Computed values

| Compound | Space group | System | Functional | Peak n-type ZT at 600 K with the lattice thermal conductivity scaled from 300 K |
|---|---|---|---|---|
| PtSr$_{4}$As$_{2}$ | I$\bar{4}$2d, #122 | temperature: 300 | derived from AMSET without the carriers' screening of phonons (r²SCAN's bands fitted to HSE06's, with spin-orbit coupling), and from the phonons' Boltzmann equation (r²SCAN) | 0.91 |
| AuBa$_{2}$P | I4$_{1}$/amd, #141 | - | derived from AMSET without the carriers' screening of phonons (r²SCAN's bands fitted to HSE06's, with spin-orbit coupling), and from the phonons' Boltzmann equation (r²SCAN+rVV10) | 0.7 |